1. Pb3Ge2Te5 (space group R-3m): PET-OMat-S (machine-learned potential) unit-cell volume (hexagonal axes) 957.5 Å³, number of atoms in the cell 30
2. Y4RuIr3 (space group P4/mmm): r²SCAN unit-cell volume 158.5 Å³, number of formula units Z 1, volume per atom 19.81 Å³
3. KMgCuS2 (space group P2/c): HISS unit-cell volume 241.6 Å³, number of atoms in the cell 10
4. SnZn4O5 (space group Immm): PBEsol unit-cell volume (20 atoms) 219.2 Å³
5. MnAl2SnO6 (space group R3): HISS unit-cell volume (hexagonal axes) 294.1 Å³, number of atoms in the cell 30
6. Bi4Mn6O19 (space group I23): r2SCAN+U unit-cell volume 648.4 Å³, number of atoms in the cell 58
7. CuPt-ordered In2PAs: SCAN unit-cell volume (hexagonal axes) 320.9 Å³, number of formula units Z 3
8. BaSnSb2S6 (space group P-1): r²SCAN unit-cell volume (10 atoms) 279.1 Å³
9. Sr2CuGa3 (space group Pmm2): PBEsol unit-cell volume 142.8 Å³, number of formula units Z 1
10. Pd2NiSn4 (space group C2/m): r²SCAN unit-cell volume (14 atoms) 283.0 Å³
11. NaZnAs (space group P4/nmm): LDA unit-cell volume 114.8 Å³, number of formula units Z 2
12. ScZr3CN3 (space group Pm-3m): r²SCAN unit-cell volume 97.20 Å³, number of formula units Z 1, volume per atom 12.15 Å³
13. ordered CdSe0.75S0.25 (space group Cm): Stillinger-Weber (force field) unit-cell volume 431.2 Å³, number of atoms in the cell 16
14. TiAg3 (space group Pm-3m): EAM (force field) unit-cell volume (4 atoms) 69.18 Å³, volume per atom 17.30 Å³
15. ordered Al1.5InGa0.5NAs2 (space group Cm): r²SCAN unit-cell volume (24 atoms) 477.8 Å³, volume per atom 19.91 Å³
16. Be3Mn4Ge3O12Se (space group P-43n): r2SCAN+U unit-cell volume (Z = 2) 617.8 Å³, volume per atom 13.43 Å³
17. Ca2CrOsO6 (space group P21/c): r²SCAN unit-cell volume 222.4 Å³, number of atoms in the cell 20
18. Cd4Te3Se (space group Pm-3m): PBEsol unit-cell volume 207.5 Å³, number of formula units Z 1
19. Sr2AgBi (space group Fm-3m): PBEsol+D3(BJ) unit-cell volume (16 atoms) 471.2 Å³
20. MnCu14Sn (space group P4/mmm): HSE06 unit-cell volume 206.2 Å³, number of formula units Z 1
21. Sr2CrO3 (space group Immm): r2SCAN+U+rVV10 unit-cell volume (Z = 2) 175.9 Å³
22. K2LiVBr6 (space group C2/m): r2SCAN+U+rVV10 unit-cell volume 569.0 Å³, number of atoms in the cell 20, volume per atom 28.45 Å³
23. MoCoRh5Ga (space group Pmmm): PBEsol unit-cell volume 106.1 Å³, number of atoms in the cell 8, volume per atom 13.27 Å³
24. W2TeMoO12 (space group Pmmm): PET-OMAD-S (machine-learned potential) unit-cell volume 223.4 Å³, number of atoms in the cell 16